Simulation summary

* InOPZn [Pmc2_1, no. 26], ε_[100] = -1.5%, uniaxial: DFT (r2SCAN) longest P bond length in the first coordination shell 2.516 Å, mean ε_trans 0.635 %
* AlIn4P3Sb2 [Imm2, no. 44], under 2 GPa pressure: hybrid DFT (HSE06) longest P bond length in the first coordination shell 2.566 Å, volumetric strain -3.044 %